{"compound": "orthorhombic BaHfS3 (010) surface", "space_group": "Pnma", "system": "top layer S, then Hf and, on the other side, top layer BaS, then S", "method": "DFT (r2SCAN)", "mean surface energy [J/m²]": 0.62, "mean tensile surface stress averaged over directions [N/m]": 0.9}